Calculated properties

* Ni₇B₃ (space group P6₃mc, No. 186), temperature: 300: self-consistent phonons (a learned potential corrected by r2SCAN, on DFT's structure as the potential relaxed it when warm) SCPH phonon entropy S_ph(300 K) from an ML potential with an r²SCAN correction 224 J/(mol K), SCPH stabilisation temperature with a machine-learned force field corrected to the r2SCAN level 0.0 K, anharmonicity score at room temperature for classical nuclei from SCPH with an r²SCAN-corrected ML potential 0.22
* YSc₂S₃ (space group P3̄m1, No. 164), temperature: 300: self-consistent phonons (a learned potential corrected by r2SCAN, on DFT's structure as the potential relaxed it when warm) SCPH phonon entropy S_ph(300 K) from an ML potential with an r²SCAN correction 166.2 J/(mol K), SCPH stabilisation temperature with a machine-learned force field corrected to the r2SCAN level 0.0 K, anharmonicity score at room temperature for classical nuclei from SCPH with an r²SCAN-corrected ML potential 0.24